## CuGeP2 (space group I-42d)
r²SCAN results
CIELAB lightness L*: 50
a* (CIELAB colour): -1
b* value: -20
chroma in the CIE L*a*b* colour space: 20

## FeSi-type RhSn
r²SCAN results
CIELAB lightness L*: 78
a* (CIELAB colour): -4
b* value: 7
chroma in the CIE L*a*b* colour space: 8

## RhPd2In3 (space group P4/mmm)
r²SCAN results
CIELAB lightness L*: 71
a* (CIELAB colour): 5
b* value: 4
chroma in the CIE L*a*b* colour space: 7

## CoFe12Ge3 (space group Pm-3m)
r²SCAN results
CIELAB lightness L*: 80
a* (CIELAB colour): -2
b* value: 2
chroma in the CIE L*a*b* colour space: 2

## CaNi5P3 (space group Cmcm)
r²SCAN results
CIELAB lightness L*: 78
a* (CIELAB colour): -4
b* value: 8
chroma in the CIE L*a*b* colour space: 8

## CaEuTe2 (space group R-3m)
r2SCAN+rVV10 results
CIELAB lightness L*: 54
a* (CIELAB colour): 1
b* value: -8
chroma in the CIE L*a*b* colour space: 8

## Sr3GaAl3 (space group C2/m)
r²SCAN results
CIELAB lightness L*: 76
a* (CIELAB colour): -1
b* value: 1
chroma in the CIE L*a*b* colour space: 1

## BaAuGa2Si (space group Imm2)
r²SCAN results
CIELAB lightness L*: 79
a* (CIELAB colour): 0.00
b* value: 0.00
chroma in the CIE L*a*b* colour space: 0.00

## Sr2NiCu3Sn4 (space group P-4m2)
r²SCAN results
CIELAB lightness L*: 75
a* (CIELAB colour): 10
b* value: 4
chroma in the CIE L*a*b* colour space: 11

## SrNiSi (space group P21/c)
r²SCAN results
CIELAB lightness L*: 74
a* (CIELAB colour): -2
b* value: 4
chroma in the CIE L*a*b* colour space: 4

## Pd3PtSe4 (space group P42/m)
r²SCAN results
CIELAB lightness L*: 72
a* (CIELAB colour): 3
b* value: 8
chroma in the CIE L*a*b* colour space: 8

## BGe2Ru3Zr3 (space group P-62m)
r²SCAN results
CIELAB lightness L*: 79
a* (CIELAB colour): 0.00
b* value: 5
chroma in the CIE L*a*b* colour space: 5

## MoNbW14 (space group Cmmm)
r²SCAN results
CIELAB lightness L*: 80
a* (CIELAB colour): -1
b* value: 3
chroma in the CIE L*a*b* colour space: 3

## La2Pd4Si3Sn (space group P-4m2)
r²SCAN results
CIELAB lightness L*: 77
a* (CIELAB colour): -4
b* value: 10
chroma in the CIE L*a*b* colour space: 10

## Cu3Ge2Sc3Si (space group P-62m)
r²SCAN results
CIELAB lightness L*: 74
a* (CIELAB colour): 0.00
b* value: 2
chroma in the CIE L*a*b* colour space: 2

## Ba2Bi3 (space group Immm)
r2SCAN+rVV10 results
CIELAB lightness L*: 77
a* (CIELAB colour): 1
b* value: 2
chroma in the CIE L*a*b* colour space: 2